DFT results

Compound; Space group; System; Theory; Remark; Result
CH8N3O3P; P2_1; -; r2SCAN+rVV10; -; effective hole mass parallel to a 3.8 m_0
CsSbCl6; C2/c; -; r2SCAN + spin-orbit coupling; -; r2SCAN gap with SOC 2.52 eV
Sc2N; P6_3mc; -; hybrid DFT (HSE06); -; lowest optical phonon frequency at Γ (imaginary shown as negative) 63.62 cm^-1
AlInZnTe3Se; P1; -; HSE06 + spin-orbit coupling; -; intrinsic S at 900 K -171 μV/K
CaRu2B2; C2/c; -; DFT (r2SCAN); -; "C_abs/V of a small sphere in water (400–700 nm) 15 μm²/μm³; C_abs/V of a small sphere in water (700–1350 nm) 6.6 μm²/μm³"
Hg2CdO6Se; P-1; -; DFT (r2SCAN); -; "mh at 15° to [100] 1.5 m_0; hole mass mh at 12° off the b-axis 2.2 m_0; mh* (7° from c*) 8.0 m_0"
Y3VO7; C2221; -; DFT (r2SCAN); -; "distance to the convex hull 71 meV/atom; crystal binding energy relative to isolated atoms 6.84 eV/atom; ρ 5.12 g/cm³"
BaLa3Ni2O8; Amm2; -; r2SCAN+U; -; "band gap pressure coefficient 2.0 meV/GPa; calculated slope of Eg versus the natural logarithm of volume -0.30 eV; calculated slope of the minimum direct gap vs. ln(V/V0) -0.30 eV; d ln M/d ln V 0.37; inverse volume compressibility 150 GPa"
Ag6TaVS8; P-4m2; -; r2SCAN and r2SCAN+rVV10; signs depend on the cell's orientation; "linear electro-optic coefficient r13 -0.25 pm/V; linear electro-optic coefficient r51 -0.21 pm/V"
Ir2La3; R-3; (0001) surface, terminated by 3 La, with 3 Ir beneath; DFT (r2SCAN); -; E_vac − EF 2.72 eV
PdH contact to SiGe (001); -; -; r2SCAN with HSE06 band edges; this method failed its lab check; "barrier height ΦBn 0.73 eV; barrier height ΦBp 0.30 eV"
WO3; Pbcn; V_W; r2SCAN with HSE06 band edges; further charges may be stable; "number of singly occupied orbitals in the +2 charge state 0.00; number of singly occupied orbitals in the +1 charge state 1; number of singly occupied orbitals in the -1 charge state 1; number of singly occupied orbitals in the -2 charge state 2; number of singly occupied orbitals in the -6 charge state 0.00"